Simulation summary

PBEsol predicts that gallium fluoride (GaF3) [R-3c, No. 167] has a volume of the conventional unit cell (hexagonal axes, Z = 6) of 282.5 Å³.
PET-OMat-S (machine-learned potential) predicts that vanadium germanide (VGe) [P213, No. 198] has a unit cell volume of 116.5 Å³ and a number of formula units Z of 4.
CHGNet 0.3.0 (machine-learned potential) predicts that hafnium zirconium tin oxide (HfZr2SnO8) [Amm2, No. 38] has a unit-cell volume (24 atoms) of 280.4 Å³.
PBEsol predicts that intermetallic ThIrPb [P-62m, No. 189] has a cell volume V of 206.3 Å³ and a number of formula units Z of 3.
PBE+U gives strontium cobalt indium oxide (SrCo4InO7) [Cmc21, No. 36] a cell volume of 690.6 Å³, a number of atoms in the cell of 52 and a volume per atom of 13.28 Å³.
PBE gives Al3AsGa3P2Sb3 [P31m, No. 157] a unit-cell volume of 307.1 Å³ and a number of atoms in the cell of 12.
r²SCAN predicts that CsRbK2Au2Sb2 [Pm] has a unit cell volume of 299.4 Å³ and a number of atoms in the cell of 8.
PET-OMAD-S (machine-learned potential) gives intermetallic Na8MgIn3Pb4 [P-6m2, No. 187] a unit cell volume of 473.3 Å³, a number of atoms in the cell of 16 and a volume per atom of 29.58 Å³.
PBEsol gives In2PdPtTi2Zn2 [P-4m2, No. 115] a unit cell volume of 129.1 Å³ and a number of formula units Z of 1.
r²SCAN gives zinc gallium phosphide (ZnGa2P4) [C2/c, No. 15] a unit-cell volume (Z = 16) of 2213 Å³.
MACE-MPA-0 (machine-learned potential) predicts that lanthanum platinum bismuth oxide (LaPtBiO6) [P312, No. 149] has a volume of the conventional unit cell of 135.0 Å³ and a number of formula units Z of 1.
MACE-MPA-0 (machine-learned potential) gives Ac2ClNO [P3m1, No. 156] a cell volume V (Z = 1) of 119.8 Å³.